First-principles data

Q: What does r²SCAN give for RhCdLa2O6 (space group P21/c, monoclinic)?
A: The total spin moment is 1.0 μB/formula unit.

Q: What does r²SCAN give for Yb4Sb2S (space group I-42d, tetragonal)?
A: The total magnetic moment per formula unit is 0.00 μB.

Task: estimate the r²SCAN result for ZnCs4As2 (space group R-3m, rhombohedral).
Answer: total magnetic moment per formula unit 0.00 μB

Task: estimate the PBEsol result for VTe2 (space group Pnnm) (remark: not the ground state).
Answer: magnetic moment per formula unit 0.00 μB

Task: estimate the r²SCAN+U result for Mn2IF3 (space group Pc, monoclinic).
Answer: net magnetisation per formula unit 0.00 μB

Task: estimate the r²SCAN result for Be9CuMn4LuAs10 (space group Cm, monoclinic).
Answer: net magnetic moment 0.00 μB per formula unit

Q: What does r²SCAN give for SnEu2CaS4 (space group Cmmm, orthorhombic)?
A: The total magnetic moment per formula unit is 0.00 μB.

Task: estimate the r²SCAN+D4 result for ZrNb2Te6 (space group C2/m).
Answer: magnetic moment 0.00 μB per formula unit

Task: estimate the HSE06 result for Co2IrTi3 (space group P4/mmm, tetragonal).
Answer: total spin moment 2.53 μB/formula unit

Task: estimate the PBEsol result for MnB2 (space group P6/mmm, hexagonal) (remark: not the ground state).
Answer: M_tot 1.73 μB per formula unit

Q: What does r²SCAN give for ZnTi2Sb3 (space group Fmm2, orthorhombic) (remark: the magnetic order is undecided)?
A: The magnetic moment is 0.00 μB per formula unit.

Q: What does r²SCAN give for Ba2Sb2Te5 (space group Pnma)?
A: The total spin moment per formula unit is 0.00 μB.